First-principles data

When I5InSn2 (I4/mcm) is calculated with r2SCAN, the high-frequency dielectric constant is 7.91. We ran r2SCAN on BiBr (C2/m) and found that its high-frequency dielectric constant is 8.47. When NaSrN (P4/nmm) is calculated with r2SCAN, the high-frequency dielectric constant is 6.32, the frequency of the lowest-lying optic mode at the zone centre is 55 cm-1, the ω_max(Γ) with LO–TO splitting is 428 cm-1, the lowest polar transverse optical phonon frequency ω_TO is 55 cm-1 and the static birefringence is 6.99. We ran PBEsol on BCsLi2N2 (I4/mmm) and found that its high-frequency dielectric constant is 4.27, its frequency of the lowest-lying optic mode at the zone centre is 137 cm-1, its ω_max(Γ) with LO–TO splitting is 1708 cm-1 and its inverse effective dielectric constant (1/ε_∞ − 1/ε_0) is 0.168. When Ge2P2S6 (P21/c) is calculated with r2SCAN, the high-frequency dielectric constant is 6.52. We ran r2SCAN on ClMoNbO5 (Pm) and found that its high-frequency dielectric constant is 4.36. When BaC4O4 (I4/mcm) is calculated with r2SCAN, the high-frequency dielectric constant is 3.12, the frequency of the lowest-lying optic mode at the zone centre is 77 cm-1 and the ω_max(Γ) with LO–TO splitting is 1820 cm-1. When FNSr2 (R-3m) is calculated with r2SCAN, the high-frequency dielectric constant is 4.29. We ran r2SCAN on AgTe3TiTl (P21/m) and found that its high-frequency dielectric constant is 19.37, its minimum optical vibrational frequency is 27 cm-1, its ω_max(Γ) with LO–TO splitting is 253 cm-1, its mean Born effective charge Z* of thallium is 2.61 e and its highest principal index of refraction is 5.23. We ran r2SCAN on tetragonal AuCl3Cs perovskite and found that its high-frequency dielectric constant is 9.71. When NaNO2 (Imm2) is calculated with r2SCAN, the high-frequency dielectric constant is 2.19, the frequency of the lowest-lying optic mode at the zone centre is 139 cm-1, the ω_max(Γ) with LO–TO splitting is 1385 cm-1 and the mean wavenumber of the polar vibrational modes is 199 cm-1. When Ga2Se4Te (I4/m) is calculated with r2SCAN, the high-frequency dielectric constant is 9.13.